Computed values

Compound, Space group, Method, Phonon free energy Fph(50 K) [meV atom⁻¹], Phonon free energy Fph(100 K) [meV atom⁻¹], Phonon free energy Fph(200 K) [meV atom⁻¹], Phonon free energy Fph(298 K) [meV atom⁻¹], Phonon free energy Fph(600 K) [meV atom⁻¹], Phonon free energy Fph(1000 K) [meV atom⁻¹]
La3SbO7, Cmcm, DFT-r2SCAN, 56, 54, 42, 22, -76, -264